DFT results

compound & symmetry & case & method & remark & formation energy [eV/atom] & experimental value \\
\hline
NaGd$_{3}$F$_{10}$ & R3m, No. 160 & - & DFT (PBE) & - & -3.82 & - \\
Na5Au13 & R3m & - & r2SCAN meta-GGA & - & -0.29 & - \\
SrNi3Ge2 & P63/mmc & - & r2SCAN meta-GGA & - & -0.46 & - \\
Na$_{5}$SiP$_{3}$ & C2/m, No. 12 & - & r2SCAN meta-GGA & - & -0.48 & - \\
BaZnPF & P4/nmm, No. 129 & - & r2SCAN+rVV10 & - & -2.13 & - \\
VMoN2 & Pmm2 & - & PET-OMat-S (machine-learned potential) & - & -0.85 & - \\
HfPtGa & P6$_{3}$/mmc, No. 194 & non-spin-polarized & r2SCAN meta-GGA & - & -0.93 & - \\
Ba$_{3}$Ti$_{3}$O$_{6}$(BO$_{3}$)$_{2}$ & Pmn2$_{1}$, No. 31 & non-spin-polarized & r2SCAN meta-GGA & - & -3.22 & - \\
ordered Sn$_{0.875}$Si$_{0.125}$ & P$\bar{4}$3m, No. 215 & - & DFT (PBEsol) & - & 0.05 & - \\
LaAuSb & P6$_{3}$/mmc, No. 194 & - & r2SCAN meta-GGA & - & -1.12 & - \\
cubic perovskite KBiO$_{3}$ & - & - & r2SCAN meta-GGA & - & -1.22 & - \\
Cs2LiFeF6 & Fm-3m & - & r2SCAN+U & - & -2.93 & - \\
Rb$_{2}$SnBr$_{6}$ & C2/m, No. 12 & - & vdW-DF3-opt2 & - & -1.20 & - \\
CaMg$_{2}$TeO$_{6}$ & R3, No. 146 & - & r2SCAN meta-GGA & - & -2.38 & - \\
Pb$_{2}$DyTaO$_{6}$ & C2/c, No. 15 & - & r2SCAN meta-GGA & - & -2.60 & - \\
NaLi$_{3}$TiO$_{4}$ & Fmm2, No. 42 & - & r2SCANh & - & -2.52 & - \\
MoAgZn8 & P-3m1 & - & r2SCAN meta-GGA & - & 0.01 & - \\
Sc$_{2}$GaN$_{3}$ & Cmc2$_{1}$, No. 36 & - & r2SCAN meta-GGA & - & -1.47 & - \\
NiRu$_{3}$Os$_{2}$Ir$_{2}$ & Cmmm, No. 65 & - & DFT (PBE) & - & 0.08 & - \\
CaCrF7 & Imma & - & r2SCAN+U & - & -2.91 & - \\
HfMoI$_{2}$Br$_{5}$ & P2/c, No. 13 & - & r2SCAN+U+rVV10 & - & -1.11 & - \\
GaAl$_{2}$N$_{2}$As & I$\bar{4}$m2, No. 119 & - & r2SCAN meta-GGA & doubtful: it includes the strain energy of another functional's geometry & -0.63 & - \\
Zn(OH)F & Pnma & - & r2SCAN+rVV10 & - & -1.82 & - \\
TlNbSe$_{3}$ & Cmc2$_{1}$, No. 36 & - & r2SCAN meta-GGA & - & -0.73 & - \\
CsCd$_{2}$PBr$_{2}$ & P$\bar{4}$m2, No. 115 & - & r2SCAN meta-GGA & - & -1.01 & - \\
NbPO5 & P4/nmm & - & LAK & - & -2.82 & - \\
TlRhF$_{4}$ & C2/c, No. 15 & - & r2SCAN meta-GGA & - & -1.90 & - \\
Fe$_{2}$CoBeSi$_{2}$ & I4/mmm, No. 139 & - & r2SCAN meta-GGA & - & -0.33 & - \\
AuCuAl & F-43m & - & SevenNet-0 (machine-learned potential) & - & -0.14 & - \\
LaCoNiP$_{2}$ & I$\bar{4}$m2, No. 119 & - & r2SCAN meta-GGA & - & -1.04 & - \\
Cs$_{2}$CaFeHf$_{2}$F$_{14}$ & Amm2, No. 38 & - & r2SCAN+U & - & -3.73 & - \\
BaWO$_{4}$ & P4/nbm, No. 125 & - & PBE0 & - & -2.66 & BaWO4 (I41/a): formation enthalpy -407.7 kcal/mol (298 K) \\